We ran the study of a defect (r²SCAN, against HSE06's band edges) on a Pd dopant on a Zn site (Pd_Zn) in BeZn3Se4 (P-43m) and found that its formation energy of the defect with the Fermi level at mid-gap, under growth conditions that favour it is 1.37 eV.
We ran the study of a defect (r²SCAN+rVV10, against HSE06's band edges) on interstitial Li (Li_i) in BiGa2P (I-42d) and found that its formation energy of the defect with the Fermi level at mid-gap, under growth conditions that favour it is 0.58 eV and its energy to form the interstitial from its elemental reservoir at a mid-gap Fermi level is -0.42 eV.
When interstitial Be (Be_i) in YLa3O6 (R-3) is calculated with the study of a defect (r²SCAN, against HSE06's band edges, with one trapped carrier's self-interaction removed), the formation energy of the defect with the Fermi level at mid-gap, under growth conditions that favour it is -1.18 eV and the energy to form the interstitial from its elemental reservoir at a mid-gap Fermi level is -1.32 eV.
We ran the study of a defect (r²SCAN+rVV10, against HSE06's band edges) on a vanadium dopant on a Sn site in Sn2BeMgAs4 (I-4) and found that its formation energy of the defect with the Fermi level at mid-gap, under growth conditions that favour it is 1.51 eV and its defect formation energy E_f (most stable site, EF at mid-gap, growth conditions favoring the defect) is 1.47 eV.
When interstitial H (H_i) in Hg2MgTe3 (Cc) is calculated with the study of a defect (r²SCAN+rVV10, against HSE06's band edges), the formation energy of the defect with the Fermi level at mid-gap, under growth conditions that favour it is 1.42 eV.
When interstitial H (H_i) in In4Rb3I7 (R3) is calculated with the study of a defect (r²SCAN, against HSE06's band edges), the formation energy of the defect with the Fermi level at mid-gap, under growth conditions that favour it is 1.48 eV and the formation energy of H_i⁺ at the VBM is 0.57 eV.
We ran the study of a defect (r²SCAN+rVV10, against HSE06's band edges) on interstitial Ag in ZrSnO3 (R-3) and found that its formation energy of the defect with the Fermi level at mid-gap, under growth conditions that favour it is 1.79 eV and its energy to form the interstitial from its elemental reservoir at a mid-gap Fermi level is 1.79 eV.
We ran the study of a defect (r²SCAN, against HSE06's band edges) on interstitial Co (Co_i) in α-TaBiO4 and found that its formation energy of the defect with the Fermi level at mid-gap, under growth conditions that favour it is 0.11 eV and its mid-gap formation enthalpy ΔHf of the Co interstitial (Δμ_Co = 0 relative to the element) is 0.11 eV.
When a Hg dopant on a Si site (Hg_Si) in 24R-SiC (R3m) is calculated with the study of a defect (r²SCAN, against HSE06's band edges), the formation energy of the defect with the Fermi level at mid-gap, under growth conditions that favour it is 6.43 eV.
We ran the study of a defect (r²SCAN, against HSE06's band edges) on a Bi dopant on a Si site (Bi_Si) in Zn2SiO4 (I-42d) and found that its formation energy of the defect with the Fermi level at mid-gap, under growth conditions that favour it is 2.99 eV.
We ran the study of a defect (r²SCAN+rVV10, against HSE06's band edges, with one trapped carrier's self-interaction removed) on an Ag dopant on a Cd site (Ag_Cd) in CdMg2Cs2S4 (Ibam) and found that its formation energy of the defect with the Fermi level at mid-gap, under growth conditions that favour it is 0.25 eV.
We ran the study of a defect (r²SCAN, against HSE06's band edges, with one trapped carrier's self-interaction removed) on Al on Ni's site in Mg6NiO8 (Fm-3m) and found that its formation energy of the defect with the Fermi level at mid-gap, under growth conditions that favour it is 1.42 eV and its defect formation energy E_f (most stable site, EF at mid-gap, growth conditions favoring the defect) is 1.42 eV.
When Mg on Ga's site in CdZn2Ga4Ge3N10 (P21) is calculated with the study of a defect (r²SCAN, against HSE06's band edges), the formation energy of the defect with the Fermi level at mid-gap, under growth conditions that favour it is 1.40 eV.
We ran the study of a defect (r²SCAN+rVV10, against HSE06's band edges, with one trapped carrier's self-interaction removed) on an As dopant on a Se site (As_Se) in SmCsSe2 (R-3m) and found that its formation energy of the defect with the Fermi level at mid-gap, under growth conditions that favour it is 1.09 eV.
When a Bi dopant on a Te site (Bi_Te) in HgAg2SiTe2Se2 (C2) is calculated with the study of a defect (r²SCAN+rVV10, against HSE06's band edges), the formation energy of the defect with the Fermi level at mid-gap, under growth conditions that favour it is 1.21 eV.
We ran the study of a defect (r²SCAN, against HSE06's band edges) on interstitial Si (Si_i) in Sn3In4O12 (P-1) and found that its formation energy of the defect with the Fermi level at mid-gap, under growth conditions that favour it is -3.11 eV and its energy to form the interstitial from its elemental reservoir at a mid-gap Fermi level is -6.69 eV.
When interstitial Ni in GaAl3O6 (R-3) is calculated with the study of a defect (r²SCAN, against HSE06's band edges), the formation energy of the defect with the Fermi level at mid-gap, under growth conditions that favour it is 3.73 eV and the energy to form the interstitial from its elemental reservoir at a mid-gap Fermi level is 3.73 eV.
We ran the study of a defect (r²SCAN+rVV10, against HSE06's band edges, with one trapped carrier's self-interaction removed) on a Cu dopant on a Cd site (Cu_Cd) in ZnCd2MgSe4 (I-4) and found that its formation energy of the defect with the Fermi level at mid-gap, under growth conditions that favour it is 0.38 eV and its defect formation energy E_f (most stable site, EF at mid-gap, growth conditions favoring the defect) is 0.38 eV.
When a missing Se atom (V_Se) in Ga2Zn3Se6 (C2) is calculated with the study of a defect (r²SCAN, against HSE06's band edges), the formation energy of the defect with the Fermi level at mid-gap, under growth conditions that favour it is 1.91 eV.
We ran the study of a defect (r²SCAN, against HSE06's band edges, with one trapped carrier's self-interaction removed) on a Si dopant on a P site (Si_P) in AlZnPS (R3m) and found that its formation energy of the defect with the Fermi level at mid-gap, under growth conditions that favour it is 1.38 eV.
We ran the study of a defect (r²SCAN, against HSE06's band edges) on interstitial Zn in delta′-SrSiO3 (P21/c) and found that its formation energy of the defect with the Fermi level at mid-gap, under growth conditions that favour it is 2.61 eV and its energy to form the interstitial from its elemental reservoir at a mid-gap Fermi level is 2.61 eV.
When interstitial Cu (Cu_i) in Ga4Ba3O9 (P-1) is calculated with the study of a defect (r²SCAN, against HSE06's band edges), the formation energy of the defect with the Fermi level at mid-gap, under growth conditions that favour it is 0.70 eV and the mid-gap formation enthalpy ΔHf of the Cu interstitial (Δμ_Cu = 0 relative to the element) is 0.70 eV.
When interstitial Ne (Ne_i) in BeCN2 (P21/c) is calculated with the study of a defect (r²SCAN, against HSE06's band edges), the formation energy of the defect with the Fermi level at mid-gap, under growth conditions that favour it is 3.89 eV and the energy to form the interstitial from its elemental reservoir at a mid-gap Fermi level is 3.89 eV.
When interstitial Al (Al_i) in InLa3O6 (Cmc21) is calculated with the study of a defect (r²SCAN, against HSE06's band edges), the formation energy of the defect with the Fermi level at mid-gap, under growth conditions that favour it is 1.08 eV and the energy to form the interstitial from its elemental reservoir at a mid-gap Fermi level is -3.01 eV.